DFT results

rhombohedral MgZnO2 in No. 166; rigid-ion Morse (force field); volume of the unit cell (hexagonal axes) 111.4 Å³; number of formula units Z 3; volume per atom 9.286 Å³
orthorhombic Lu2ZnNi2 in No. 71; GGA-PBEsol; cell volume 167.6 Å³; number of formula units Z 2
tetragonal Zr4CoPd in No. 123; r²SCAN; volume of the unit cell (6 atoms) 116.2 Å³
cubic NiAs2; r²SCAN; cell volume (12 atoms) 190.1 Å³; volume per atom 15.84 Å³
orthorhombic Pb5S4Se in No. 71; GGA-PBEsol; cell volume 523.7 Å³; number of formula units Z 2
orthorhombic SiO2 in No. 20; SevenNet-0 (machine-learned potential); volume of the unit cell 379.2 Å³; number of atoms in the cell 24
cubic SrMg2 in No. 227; r²SCAN; cell volume (Z = 8) 755.0 Å³
InGaO3 II; GGA-PBE; unit cell volume 121.2 Å³; number of formula units Z 2
cubic Rh7Bi in No. 225; r²SCAN; cell volume 474.6 Å³; number of atoms in the cell 32; volume per atom 14.83 Å³
rhombohedral K2TlAlF6 in No. 148; r²SCAN; conventional cell volume (hexagonal axes, Z = 3) 494.1 Å³; volume per atom 16.47 Å³
palladosilicide (Pd2Si); LAK; unit-cell volume 133.6 Å³; number of atoms in the cell 9; volume per atom 14.84 Å³
tetragonal Li2PbNP in No. 123; RPBE; cell volume V 82.93 Å³; number of formula units Z 1
tetragonal Ti2CN in No. 141; rVV10; unit cell volume 160.8 Å³; number of formula units Z 4
orthorhombic B3AlNP3 in No. 38; SevenNet-0 (machine-learned potential); unit cell volume 183.0 Å³; number of formula units Z 2
orthorhombic Ca2SiAl in No. 63; PET-OMAD-S (machine-learned potential); volume of the unit cell 363.4 Å³; number of formula units Z 4
monoclinic ZnVO3F in No. 12; r2SCAN+rVV10; unit cell volume (Z = 4) 272.9 Å³
orthorhombic Zr2HfTiO8 in No. 71; GGA-PBEsol; volume of the conventional unit cell 288.9 Å³; number of formula units Z 2
tetragonal MgCuAgAu in No. 129; r²SCAN; volume of the unit cell (Z = 2) 127.0 Å³; volume per atom 15.88 Å³
trigonal Mn3Te2Se4 in No. 156; r2SCAN+rVV10; conventional cell volume 203.3 Å³; number of atoms in the cell 9
La6P4TeSe in C2/m; HSE; cell volume 686.1 Å³; number of formula units Z 2; volume per atom 28.59 Å³
LiBeP in F-43m; LDA; unit-cell volume (12 atoms) 148.9 Å³; volume per atom 12.41 Å³
tetragonal RbSmFe4As4 in No. 123; GGA-PBE; unit cell volume (Z = 1) 189.9 Å³; volume per atom 18.99 Å³
orthorhombic NiB in No. 63; B3LYP; unit cell volume (8 atoms) 65.12 Å³
FeHfNS2 in R-3m; r2SCAN+rVV10; cell volume V (hexagonal axes) 463.5 Å³; number of atoms in the cell 30